Computed values

intermetallic YAgGa in C2/m, #12 by r2SCAN, with independent particles => film k at 193 nm 1.99, index of refraction of the film at 193 nm 1.23